Calculations on orthorhombic Ca2Ni3Sn5 intermetallic in Cmc21 with r2SCAN meta-GGA yield a states at the Fermi level of 0.29 per eV per atom.
With r2SCAN meta-GGA, we obtain for cubic YMgPt4 intermetallic in F-43m a states at the Fermi level of 0.36 per eV per atom.
Calculations on orthorhombic TaNiRuPt intermetallic in Pmmm with r2SCAN meta-GGA yield a states at the Fermi level of 0.37 per eV per atom.
With r2SCAN meta-GGA, we obtain for tetragonal YThPd6 intermetallic in P4/mmm a states at the Fermi level of 0.15 per eV per atom.
With r2SCAN meta-GGA, we obtain for tetragonal Mn2Hg5 intermetallic in P4/mbm a states at the Fermi level of 0.37 per eV per atom.
With r2SCAN meta-GGA, we obtain for tetragonal yttrium iron nickel carbide (Y2FeNiC) in P4/mmm a states at the Fermi level of 0.54 per eV per atom.
Calculations on tetragonal titanium germanide (Ti5Ge4) in P41212 with r2SCAN meta-GGA yield a states at the Fermi level of 0.66 per eV per atom.
Calculations on tetragonal V5Ir4Pd intermetallic in P4/mmm with r2SCAN meta-GGA yield a states at the Fermi level of 0.94 per eV per atom.